First-principles data

CuAgAu4 (#65) was studied in DFT (r2SCAN), where its minimum Cu–Au interatomic distance equals 2.77 angstrom and its minimum Ag–Au interatomic distance equals 2.78 angstrom.
the InPb–ZrO2 interface was studied in r2SCAN with HSE06 band edges (remark: a learned potential made the glass; doubtful), where its ΦBp equals 3.878 eV.